DFT results

## AlNi2Mg [P4/mmm, No. 123]
PET-OMat-S (machine-learned potential) results
volume of the unit cell (Z = 1): 52.13 Å³

## Y2In2GaN5 [R-3m]
MACE-MPA-0 (machine-learned potential) results
volume of the unit cell (hexagonal axes): 392.4 Å³
number of atoms in the cell: 30

## BiTaLi2O6 [R3, No. 146]
SevenNet-0 (machine-learned potential) results
unit cell volume (hexagonal axes, Z = 3): 344.0 Å³

## TaNi2Ru [Cmcm]
DFT (PBEsol) results
unit cell volume (32 atoms): 406.7 Å³

## CuSnO2 [P4mm, No. 99]
PBE+D3(BJ) results
unit cell volume (Z = 1): 60.54 Å³
volume per atom: 15.13 Å³

## Zr2B [I4/mcm, No. 140]
r2SCAN meta-GGA results
unit-cell volume (12 atoms): 198.0 Å³

## ordered CdSe0.25S0.75 [Cm, No. 8]
DFT (PBE) results
conventional cell volume (16 atoms): 435.6 Å³

## Pb2Se3S [Fmm2]
vdW-DF-C09 results
conventional cell volume: 628.3 Å³
number of atoms in the cell: 24

## roquesite (copper indium disulfide)
r2SCAN+D3 results
unit cell volume (16 atoms): 334.1 Å³

## SnSSe [P63mc]
r2SCAN+D3(BJ) results
cell volume V (Z = 2): 147.3 Å³
volume per atom: 24.54 Å³

## wolframite InTaO4 [P2/c]
DFT (PBEsol) results
conventional cell volume: 145.3 Å³
number of formula units Z: 2
volume per atom: 12.11 Å³

## ZrCaSiO5 [C2/c, No. 15]
r2SCAN meta-GGA results
cell volume: 409.6 Å³
number of atoms in the cell: 32

## InBiTe2 [R3m]
PET-MAD-S 1.6 (machine-learned potential) results
unit cell volume (hexagonal axes, 12 atoms): 417.9 Å³
volume per atom: 34.83 Å³

## barium magnesium tungstate [I4/mmm, No. 139]
DFT (PBEsol) results
cell volume (Z = 2): 264.6 Å³
volume per atom: 13.23 Å³

## Cu2HN [R3m, No. 160]
DFT (PBE) results
unit cell volume (hexagonal axes): 120.4 Å³
number of formula units Z: 3

## Chevrel-phase Mo6BaS8
r2SCAN meta-GGA results
unit-cell volume (hexagonal axes, Z = 3): 905.4 Å³
volume per atom: 20.12 Å³

## Rh3Nb2Mg [P4/mmm, No. 123]
DFT (PBEsol) results
unit cell volume (6 atoms): 91.09 Å³
volume per atom: 15.18 Å³

## BaSrBi2O6 [P21]
r2SCAN meta-GGA results
unit cell volume: 321.4 Å³
number of formula units Z: 2

## Cu2Li14O9 [P-3, No. 147]
DFT (PBEsol) results
conventional cell volume: 223.2 Å³
number of formula units Z: 1

## CaLaCoCu [C2]
PET-OMat-S (machine-learned potential) results
cell volume V (8 atoms): 182.4 Å³

## Ga6CoY [P4/mmm, No. 123]
r2SCAN meta-GGA results
unit-cell volume (8 atoms): 137.2 Å³

## TiZr3N4 [Pm-3m, No. 221]
DFT (PBEsol) results
volume of the conventional unit cell: 90.16 Å³
number of formula units Z: 1

## gallium monoselenide [C2/m, No. 12]
r2SCAN+D3(BJ) results
cell volume V: 201.0 Å³
number of formula units Z: 4
volume per atom: 25.12 Å³

## CaPdP2O6 [R3]
MACE-MPA-0 (machine-learned potential) results
unit cell volume (hexagonal axes, 30 atoms): 546.0 Å³